Simulation summary

r2SCAN meta-GGA predicts that the Zr-Pt-Sn compound ZrPt4Sn in F-43m (lattice fixed to that of ZrNi4Sn) has a mean nearest-neighbour (NN) spacing of 2.565 Å and a ⟨d⟩ from the Pt site to its 6 NNs of 2.428 Å.

r2SCAN+rVV10, against HSE06's band edges predicts that a bismuth substitutional on selenium (Bi_{Se}) in CdAlAsSe in R3m has a donor ionisation energy (EC − ED) of 1.62 eV, an acceptor CTL w.r.t. VBM of 1.11 eV and a depth of the defect's deepest level from the nearer band edge of 0.90 eV.

r2SCAN meta-GGA gives the Y-Sc-Sn compound Y2Sc3Sn4 in P21/c an intraband plasma frequency of 1.98 eV, a root mean square (RMS) electron velocity on the Fermi surface of 2.88 ×10⁵ m/s, a bulk resistivity × electron mean free path of 37.7 ×10⁻¹⁶ Ω m², a smallest intraband plasma frequency of 1.35 eV, a largest principal plasma frequency of 2.26 eV and a figure of merit ρλ along the optimal transport axis of 29.8 ×10⁻¹⁶ Ω m².

r2SCAN meta-GGA gives silver iridium fluoride (Ag3IrF6) in P21/c a second-order elastic constant C46 of -4.1 GPa.